Simulation summary

lanthanum yttrium sulfide (La3YS6) (R-3), T/K = 600 | r2SCAN+rVV10 | 3rd-order/2nd-order force ratio in percent for thermal displacements with classical statistics 26 | percent 4-phonon contribution to τ⁻¹ of heat-carrying phonons 9 | coherences' conductivity κC as a percentage of total lattice thermal conductivity 15
intermetallic Nb2RuPtSn2 (I-42d), T/K = 300 | r2SCAN | 3rd-order/2nd-order force ratio in percent for thermal displacements with classical statistics 13 | percent 4-phonon contribution to τ⁻¹ of heat-carrying phonons 3 | coherences' conductivity κC as a percentage of total lattice thermal conductivity 2
MgMo2O5 (Cmcm), at 300 K | r2SCAN+U | 3rd-order/2nd-order force ratio in percent for thermal displacements with classical statistics 15 | percent 4-phonon contribution to τ⁻¹ of heat-carrying phonons 15 | coherences' conductivity κC as a percentage of total lattice thermal conductivity 7
calcium silver antimonide (CaAgSb) (Pnma), T/K = 300 | r2SCAN | 3rd-order/2nd-order force ratio in percent for thermal displacements with classical statistics 23 | percent 4-phonon contribution to τ⁻¹ of heat-carrying phonons 26 | coherences' conductivity κC as a percentage of total lattice thermal conductivity 22
InBa4SbO8 (Cmmm), T/K = 600 | r2SCAN | 3rd-order/2nd-order force ratio in percent for thermal displacements with classical statistics 23 | percent 4-phonon contribution to τ⁻¹ of heat-carrying phonons 22 | coherences' conductivity κC as a percentage of total lattice thermal conductivity 22
Bi2TbO4I (P4/mmm), T/K = 300 | r2SCAN | 3rd-order/2nd-order force ratio in percent for thermal displacements with classical statistics 16 | percent 4-phonon contribution to τ⁻¹ of heat-carrying phonons 13 | coherences' conductivity κC as a percentage of total lattice thermal conductivity 3
palladium selenide (Pd7Se2) (P21/c), T/K = 300 | r2SCAN | 3rd-order/2nd-order force ratio in percent for thermal displacements with classical statistics 27 | percent 4-phonon contribution to τ⁻¹ of heat-carrying phonons 16 | coherences' conductivity κC as a percentage of total lattice thermal conductivity 50
Bi2TeO6 (P21/c), T/K = 300 | r2SCAN | 3rd-order/2nd-order force ratio in percent for thermal displacements with classical statistics 14 | percent 4-phonon contribution to τ⁻¹ of heat-carrying phonons 10 | coherences' conductivity κC as a percentage of total lattice thermal conductivity 7
intermetallic Sr2Pd2In (C2/c), T/K = 300 | r2SCAN | 3rd-order/2nd-order force ratio in percent for thermal displacements with classical statistics 23 | percent 4-phonon contribution to τ⁻¹ of heat-carrying phonons 10 | coherences' conductivity κC as a percentage of total lattice thermal conductivity 7
TaAl3Sr3Si2O14 (P321), T/K = 300 | r2SCAN | 3rd-order/2nd-order force ratio in percent for thermal displacements with classical statistics 14 | percent 4-phonon contribution to τ⁻¹ of heat-carrying phonons 9 | coherences' conductivity κC as a percentage of total lattice thermal conductivity 18
NaCl-type strontium monoselenide, T/K = 600 | r2SCAN+rVV10 | 3rd-order/2nd-order force ratio in percent for thermal displacements with classical statistics 24 | percent 4-phonon contribution to τ⁻¹ of heat-carrying phonons 29 | coherences' conductivity κC as a percentage of total lattice thermal conductivity 1
lanthanum scandium rhodium oxide (La2ScRhO6) (P21/c), T/K = 600 | r2SCAN | 3rd-order/2nd-order force ratio in percent for thermal displacements with classical statistics 21 | percent 4-phonon contribution to τ⁻¹ of heat-carrying phonons 10 | coherences' conductivity κC as a percentage of total lattice thermal conductivity 22
barium nickel uranium oxide (Ba2NiUO6) (Fm-3m), T/K = 300 | r2SCAN+U | 3rd-order/2nd-order force ratio in percent for thermal displacements with classical statistics 14 | percent 4-phonon contribution to τ⁻¹ of heat-carrying phonons 13 | coherences' conductivity κC as a percentage of total lattice thermal conductivity 8
cobaltous carbonate (Pnma), T/K = 600 | r2SCAN+U | 3rd-order/2nd-order force ratio in percent for thermal displacements with classical statistics 18 | percent 4-phonon contribution to τ⁻¹ of heat-carrying phonons 15 | coherences' conductivity κC as a percentage of total lattice thermal conductivity 16
strontium manganese titanium oxide (Sr3Mn2TiO9) (P-3m1), T/K = 600 | r2SCAN+U | 3rd-order/2nd-order force ratio in percent for thermal displacements with classical statistics 19 | percent 4-phonon contribution to τ⁻¹ of heat-carrying phonons 18 | coherences' conductivity κC as a percentage of total lattice thermal conductivity 27
YSb5O12 (R-3m), T/K = 300 | r2SCAN | 3rd-order/2nd-order force ratio in percent for thermal displacements with classical statistics 14 | percent 4-phonon contribution to τ⁻¹ of heat-carrying phonons 19 | coherences' conductivity κC as a percentage of total lattice thermal conductivity 40
hexagonal germanium(II) selenide, T/K = 300 | r2SCAN+rVV10 | 3rd-order/2nd-order force ratio in percent for thermal displacements with classical statistics 19 | percent 4-phonon contribution to τ⁻¹ of heat-carrying phonons 7 | coherences' conductivity κC as a percentage of total lattice thermal conductivity 2